amorphous Al39Ba25Zr20Si16 oxide by r2SCAN+rVV10 (remark: a learned potential made the glass; this method failed its lab check; its conductivities tend to be low) => κ$_{AF}$(300 K) 0.672 W/mK, thermal diffusivity D at T = 300 K 0.335 mm²/s
ZrTiN2O [C2/m] by DFT-LDA => theoretical E$_{gap}$ 0.5 eV
SrNi$_{2}$Al$_{9}$ [P6/mmm, no. 191], (20$\bar{2}$1) facet, NiAl termination above 2 Al by r2SCAN meta-GGA => work function Φ 4.1 eV
ZrMn$_{6}$GaSn$_{5}$ [P$\bar{6}$m2, no. 187], (0001) facet, a half layer of Sn termination above Sn by r2SCAN meta-GGA => surface relaxation Δz of the outer Sn atoms (relative to the slab center, outward positive) 0.08 Å